BaSbSe2F (P-1), electrons by r2SCAN+SOC → (PF/τ)_max (300 K) 7.5 ×10¹⁰ W/(m K² s), (PF/τ)_max (600 K) 24 ×10¹⁰ W/(m K² s), (PF/τ)_max (900 K) 45 ×10¹⁰ W/(m K² s)
ZnInAsTe (R3m), n-type carriers by r2SCAN+SOC (remark: The undoped crystal's own electrons and holes change the coefficient by 10 μV/K or more up to 10¹⁸ per cm³ at 900 K, and the second set's often at heavier doping and lower temperature too. Those values hang on the gap, and on giving electrons and holes the same relaxation time. r2SCAN usually makes a gap too narrow. HSE06 gives these bands a gap of 0.81 eV) → peak relaxation-time-normalized power factor at 900 K with S at least 100 μV K⁻¹ in absolute value 4.7 ×10¹⁰ W/(m K² s)